PBEsol+DMFT gives ilmenite-type lithium niobate (R3̄, No. 148) a largest lasting moment of a d shell in the paramagnet of 0.027 μB and a largest instantaneous moment of a d shell of 1.367 μB. PBEsol+DMFT predicts that Hf₂Fe₂In (P4/mbm, No. 127) has a largest lasting moment of a d shell in the paramagnet of 0.817 μB, a largest instantaneous moment of a d shell of 1.880 μB and a mass enhancement of the quasiparticles of 1.974. PBEsol+DMFT predicts that TiLi (P4/nmm) has a largest lasting moment of a d shell in the paramagnet of 0.120 μB, a largest instantaneous moment of a d shell of 1.692 μB and a mass enhancement of the quasiparticles of 1.136. PBEsol+DMFT gives MoZn₃ (Pm3̄m, No. 221) a largest lasting moment of a d shell in the paramagnet of 0.071 μB, a largest instantaneous moment of a d shell of 1.653 μB and a mass enhancement of the quasiparticles of 1.109. PBEsol+DMFT predicts that Ti3Co2Au3 (P-62m) (at 2 GPa) has a largest lasting moment of a d shell in the paramagnet of 0.137 μB, a largest instantaneous moment of a d shell of 1.631 μB and a mass enhancement of the quasiparticles of 1.219. PBEsol+DMFT gives Ta₂V₄CN₂ (C2, No. 5) a largest lasting moment of a d shell in the paramagnet of 0.168 μB, a largest instantaneous moment of a d shell of 1.816 μB and a mass enhancement of the quasiparticles of 1.241. PBEsol+DMFT gives Mn₃Ge (Pm3̄m, No. 221) (+1.5% uniaxial strain along [001]) a largest lasting moment of a d shell in the paramagnet of 1.970 μB and a largest instantaneous moment of a d shell of 2.634 μB. PBEsol+DMFT predicts that Ti₄C₃Bi (R3̄m, No. 166) has a largest lasting moment of a d shell in the paramagnet of 0.166 μB, a largest instantaneous moment of a d shell of 1.562 μB and a mass enhancement of the quasiparticles of 1.131. PBEsol+DMFT predicts that MnFe₃Si₈ (P4/mmm, No. 123) has a largest lasting moment of a d shell in the paramagnet of 0.445 μB and a largest instantaneous moment of a d shell of 1.798 μB. PBEsol+DMFT predicts that a manganese-on-cobalt substitution in RhCoZnSn (F4̄3m, No. 216) (25% Mn) has a largest lasting moment of a d shell in the paramagnet of 2.367 μB and a largest instantaneous moment of a d shell of 2.859 μB. PBEsol+DMFT gives SrPdFeAs₂ (F222, No. 22) a largest lasting moment of a d shell in the paramagnet of 1.967 μB and a largest instantaneous moment of a d shell of 2.400 μB. PBEsol+DMFT predicts that Co₂Zn₂Ge (P3̄m1, No. 164) has a largest lasting moment of a d shell in the paramagnet of 0.170 μB, a largest instantaneous moment of a d shell of 1.351 μB and a mass enhancement of the quasiparticles of 1.369.